According to r²SCAN, NaNdO₈S₂ (P1̄) has a vibrational free energy (50 K) of 89 meV/atom, a vibrational free energy (100 K) of 87 meV/atom, a vibrational free energy (200 K) of 77 meV/atom, a vibrational free energy (298 K) of 60 meV/atom, a vibrational free energy (600 K) of -22 meV/atom and a vibrational free energy (1000 K) of -183 meV/atom.
According to r²SCAN, sulvanite-type copper tantalum selenide (P4̄3m) has a vibrational free energy (50 K) of 27 meV/atom, a vibrational free energy (100 K) of 23 meV/atom, a vibrational free energy (200 K) of 1 meV/atom, a vibrational free energy (298 K) of -32 meV/atom, a vibrational free energy (600 K) of -176 meV/atom and a vibrational free energy (1000 K) of -427 meV/atom.
According to r²SCAN+rVV10, C₁₄H₁₄CdN₄S₂ (P2₁/c) has a vibrational free energy (50 K) of 199 meV/atom, a vibrational free energy (100 K) of 197 meV/atom, a vibrational free energy (200 K) of 189 meV/atom, a vibrational free energy (298 K) of 178 meV/atom, a vibrational free energy (600 K) of 121 meV/atom and a vibrational free energy (1000 K) of 8 meV/atom.
According to r²SCAN, CrS₃Sc (R3̄) has a vibrational free energy (50 K) of 44 meV/atom, a vibrational free energy (100 K) of 42 meV/atom, a vibrational free energy (200 K) of 31 meV/atom, a vibrational free energy (298 K) of 9 meV/atom, a vibrational free energy (600 K) of -97 meV/atom and a vibrational free energy (1000 K) of -296 meV/atom.
According to r²SCAN+rVV10, ordered GeSe₀.₅S₀.₅ (Pmc2₁) has a vibrational free energy (50 K) of 28 meV/atom, a vibrational free energy (100 K) of 24 meV/atom, a vibrational free energy (200 K) of 2 meV/atom, a vibrational free energy (298 K) of -31 meV/atom, a vibrational free energy (600 K) of -173 meV/atom and a vibrational free energy (1000 K) of -422 meV/atom.
According to r²SCAN, Sr6MgRu2O12 (C2/m) has a vibrational free energy (50 K) of 56 meV/atom, a vibrational free energy (100 K) of 54 meV/atom, a vibrational free energy (200 K) of 43 meV/atom, a vibrational free energy (298 K) of 23 meV/atom, a vibrational free energy (600 K) of -76 meV/atom and a vibrational free energy (1000 K) of -264 meV/atom.
At the r²SCAN+U level, BaLiMnO₃ (Cmcm) shows a vibrational free energy (50 K) of 57 meV/atom, a vibrational free energy (100 K) of 55 meV/atom, a vibrational free energy (200 K) of 44 meV/atom, a vibrational free energy (298 K) of 25 meV/atom, a vibrational free energy (600 K) of -72 meV/atom and a vibrational free energy (1000 K) of -258 meV/atom.
At the r²SCAN level, Al₁₀O₁₆Zn (R3m) shows a vibrational free energy (50 K) of 91 meV/atom, a vibrational free energy (100 K) of 90 meV/atom, a vibrational free energy (200 K) of 87 meV/atom, a vibrational free energy (298 K) of 78 meV/atom, a vibrational free energy (600 K) of 19 meV/atom and a vibrational free energy (1000 K) of -110 meV/atom.
At the r²SCAN level, rocksalt terbium monosulfide shows a vibrational free energy (50 K) of 33 meV/atom, a vibrational free energy (100 K) of 29 meV/atom, a vibrational free energy (200 K) of 10 meV/atom, a vibrational free energy (298 K) of -20 meV/atom, a vibrational free energy (600 K) of -154 meV/atom and a vibrational free energy (1000 K) of -391 meV/atom.
According to r²SCAN+U, Cr₃O₈Rb (C2/m) has a vibrational free energy (50 K) of 75 meV/atom, a vibrational free energy (100 K) of 72 meV/atom, a vibrational free energy (200 K) of 61 meV/atom, a vibrational free energy (298 K) of 43 meV/atom, a vibrational free energy (600 K) of -48 meV/atom and a vibrational free energy (1000 K) of -221 meV/atom.
At the r²SCAN level, CaSc2TiO6 (R3) shows a vibrational free energy (50 K) of 67 meV/atom, a vibrational free energy (100 K) of 67 meV/atom, a vibrational free energy (200 K) of 60 meV/atom, a vibrational free energy (298 K) of 46 meV/atom, a vibrational free energy (600 K) of -34 meV/atom and a vibrational free energy (1000 K) of -194 meV/atom.
At the r²SCAN level, KFe2S3 (Cmcm) shows a vibrational free energy (50 K) of 36 meV/atom, a vibrational free energy (100 K) of 32 meV/atom, a vibrational free energy (200 K) of 13 meV/atom, a vibrational free energy (298 K) of -16 meV/atom, a vibrational free energy (600 K) of -148 meV/atom and a vibrational free energy (1000 K) of -380 meV/atom.